Computed values

RhIrTaO6 (P42nm) / DFT-r2SCAN / volume of the unit cell (Z = 2) 198.7 Å³
orthorhombic W3MoS4Se4 (Pmm2, orthorhombic) / rev-vdW-DF2 / volume of the unit cell 230.6 Å³ / number of formula units Z 1 / volume per atom 19.22 Å³
MnPtGeSi (P21) / DFT-PBEsol / volume of the unit cell (Z = 2) 109.8 Å³
marcasite-type osmium diphosphide / PET-MAD-S 1.6 (machine-learned potential) / volume of the unit cell 88.23 Å³ / number of formula units Z 2
nickeline (nickel monoarsenide) (P63/mmc, hexagonal) / DFT (LDA) / volume of the unit cell (Z = 2) 54.34 Å³
KSbS2 (C2/c) / MACE-MPA-0 (machine-learned potential) / volume of the unit cell 501.6 Å³ / number of atoms in the cell 16 / volume per atom 31.35 Å³
orthorhombic In2Te2S (Imm2, orthorhombic) / DFT-r2SCAN / volume of the unit cell (10 atoms) 340.6 Å³
magnetite (ferrosoferric oxide) / CHGNet 0.3.0 (machine-learned potential) (remark: not the ground state) / volume of the unit cell 621.4 Å³ / number of atoms in the cell 56 / volume per atom 11.10 Å³
trigonal In6P3AsSb2 (P3m1, trigonal) / DFT-r2SCAN / volume of the unit cell 350.8 Å³ / number of atoms in the cell 12
LiCuO (I4/mmm) / DFT-PBEsol / volume of the unit cell (24 atoms) 267.7 Å³
rhombohedral Hf-Mn-Ir compound Hf2Mn3Ir (R-3m, rhombohedral) / DFT-HSE06 (remark: not the ground state) / volume of the unit cell (hexagonal axes) 303.7 Å³ / number of formula units Z 3
orthorhombic Y-Pt-In compound Y2Pt2In (Immm, orthorhombic) / DFT-HSE06 / volume of the unit cell 219.3 Å³ / number of atoms in the cell 10
trigonal ordered Ga0.5Al0.5As0.5Sb0.5 (P3m1, trigonal) / WC / volume of the unit cell 102.9 Å³ / number of atoms in the cell 4 / volume per atom 25.72 Å³
hexagonal LuAuSi (lutetium gold silicide) (P63mc, hexagonal) / OFR2 / volume of the unit cell (Z = 2) 112.8 Å³ / volume per atom 18.80 Å³
cubic yttrium(III) oxide (Ia-3, cubic) / LC-ωPBE+SOC / volume of the unit cell (80 atoms) 1188 Å³ / volume per atom 14.85 Å³
tetragonal ordered MgSn0.5Si0.5P2 (I-4, tetragonal) / DFT-r2SCAN / volume of the unit cell (16 atoms) 366.3 Å³ / volume per atom 22.89 Å³